Computed values

r²SCAN gives tetragonal SrCa₂O₂(O₂) [No. 129] a magnetic moment per atom of 0.00 Bohr magnetons per atom.

r²SCAN predicts that orthorhombic Sc₃BO₆ [No. 36] has a magnetic moment per atom of 0.00 Bohr magnetons per atom.